Task: estimate the r2SCAN+U result for BaTi2Nb2O6 (space group P4/mmm).
Answer: formation energy per atom -2.87 eV/atom